## KAgCd (Imm2)
r²SCAN results
unit cell volume (12 atoms): 342.4 Å³

## Hf3As4 (I-43d)
PBEsol results
unit cell volume (28 atoms): 519.9 Å³
volume per atom: 18.57 Å³

## KCuC2 (P4_2/mmc)
r²SCAN results
unit cell volume: 180.2 Å³
number of atoms in the cell: 8

## VSiC2 (P3m1)
PET-MAD-S 1.6 (machine-learned potential) results
unit cell volume: 87.36 Å³
number of formula units Z: 2
volume per atom: 10.92 Å³

## WSe2 (P-6m2)
rev-vdW-DF2 results
volume of the unit cell: 67.44 Å³
number of atoms in the cell: 3

## Pb3CdRu4O14 (Pmna)
r²SCAN results
conventional cell volume: 543.4 Å³
number of atoms in the cell: 44
volume per atom: 12.35 Å³

## ZnGeN2 (R-3m)
PBEsol results
unit cell volume (hexagonal axes): 113.8 Å³
number of formula units Z: 3
volume per atom: 9.483 Å³

## Nb2O5 (Pnma)
PET-OMat-S (machine-learned potential) results
unit cell volume (Z = 4): 416.1 Å³

## MgAu2F8 (P-1)
r²SCAN results
volume of the conventional unit cell (11 atoms): 168.4 Å³
volume per atom: 15.31 Å³

## Pb4CdS3Te2 (C2/m)
r²SCAN results
unit-cell volume (20 atoms): 564.9 Å³

## HfZrIr2W2 (Imm2)
LDA results
unit-cell volume: 201.5 Å³
number of atoms in the cell: 12
volume per atom: 16.79 Å³

## FeIr (Pm-3m)
PBE results
unit cell volume (Z = 1): 26.96 Å³

## C21H14BrFO2S (P-1)
r2SCAN+rVV10 results
unit cell volume (80 atoms): 828.0 Å³

## cubic BaTiO3
r2SCAN+D3(BJ)-ATM results
unit cell volume (Z = 1): 63.29 Å³
volume per atom: 12.66 Å³

## CsNaSiAs2 (C2/m)
r2SCAN+rVV10 results
conventional cell volume (Z = 4): 582.8 Å³
volume per atom: 29.14 Å³

## Ti5CN4 (R-3m)
r²SCAN results
cell volume (hexagonal axes): 288.3 Å³
number of atoms in the cell: 30

## Ti6Nb3Fe2Co (Cmmm)
r²SCAN results
remark: doubtful
unit-cell volume: 369.5 Å³
number of formula units Z: 2

## CF5NS2 (P-1)
PET-MAD-S 1.6+D3(BJ) (machine-learned potential) results
conventional cell volume (Z = 2): 262.3 Å³
volume per atom: 14.57 Å³

## Cd2SeTe (P3m1)
LDA results
unit-cell volume: 118.9 Å³
number of formula units Z: 1

## Tl4Hg3F4 (Pmm2)
optB86b-vdW results
unit cell volume (Z = 1): 269.4 Å³
volume per atom: 24.49 Å³

## LiAlSi (P6_3mc)
r²SCAN results
volume of the conventional unit cell (6 atoms): 101.2 Å³

## Co2Cu3NiAl6 (Pm)
PET-OMat-S (machine-learned potential) results
cell volume V (Z = 1): 149.5 Å³

## HfTiAuCu (P4mm)
r2SCAN+rVV10 results
cell volume V: 66.09 Å³
number of atoms in the cell: 4

## Ta3As (I-4)
PET-MAD-S 1.6 (machine-learned potential) results
conventional cell volume (Z = 8): 546.9 Å³